{"formula": "CdZn4Se4Te", "sg": "R3m, #160", "case": "-1.6% biaxial strain in the (11-20) plane", "xc": "hybrid DFT (HSE06)", "cell volume per atom [Å³ per atom]": 24.9}
{"formula": "intermetallic PuIrSn", "sg": "P-62m, #189", "xc": "DFT (r2SCAN)", "cell volume per atom [Å³ per atom]": 21.4}
{"formula": "Ti3CrMn2C (titanium chromium manganese carbide)", "sg": "Fd-3m, #227", "xc": "DFT (r2SCAN)", "cell volume per atom [Å³ per atom]": 13.5}
{"formula": "BaLi2Ga", "sg": "R-3m", "xc": "vdW-DF-C09", "cell volume per atom [Å³ per atom]": 26.1}
{"formula": "Fe2Au5As3", "sg": "I4/mmm", "xc": "r2SCAN+rVV10", "cell volume per atom [Å³ per atom]": 17.3}
{"formula": "Sc6In2BO", "sg": "Fm-3m, #225", "xc": "DFT (r2SCAN)", "cell volume per atom [Å³ per atom]": 18.8}
{"formula": "AgSbSe3", "sg": "C2/m, #12", "xc": "DFT (r2SCAN)", "cell volume per atom [Å³ per atom]": 27.5}
{"formula": "ErNiGa2", "sg": "Cmcm", "xc": "DFT (r2SCAN)", "cell volume per atom [Å³ per atom]": 16.6}
{"formula": "K2OsO2Br3Cl", "sg": "Fmm2, #42", "xc": "MS0", "cell volume per atom [Å³ per atom]": 27.0}
{"formula": "Zn2TiF8 (zinc titanium fluoride)", "sg": "C2/m, #12", "xc": "DFT (r2SCAN)", "cell volume per atom [Å³ per atom]": 11.8}
{"formula": "Rb2Ba3RhTa3O13", "sg": "Cmcm, #63", "xc": "r2SCAN+rVV10", "cell volume per atom [Å³ per atom]": 14.3}
{"formula": "Sr3CaSb2 (strontium calcium antimonide)", "sg": "Immm, #71", "xc": "r2SCAN+rVV10", "cell volume per atom [Å³ per atom]": 35.7}